1. orthorhombic Cu3Sn (No. 63), at a temperature of 300 K: DFT-r2SCAN (remark: metallic, and in good metals electrons carry most of the heat; the lattice part leaves out scattering by electrons, so may be too high) κph 1.6 W m⁻¹ K⁻¹, lattice contribution to thermal conductivity in the isotopically pure limit 1.6 W m⁻¹ K⁻¹, lattice thermal conductivity κL for 100 nm grains 1.5 W m⁻¹ K⁻¹, lattice thermal diffusivity αL 0.55 mm²/s, constant-volume volumetric heat capacity ρc_v 2.84 MJ/(m³ K), anharmonic linewidth/frequency (heat-capacity-weighted, %) 5.1 [experiment: Cu3Sn (phase not stated): thermal conductivity 70.4 W/(m K)]
2. tetragonal WPt6Ni (No. 123): PBEsol+DMFT maximum PM-phase persistent d-shell moment 0.705 Bohr magnetons, largest unscreened (instantaneous) d-shell local moment 1.043 Bohr magnetons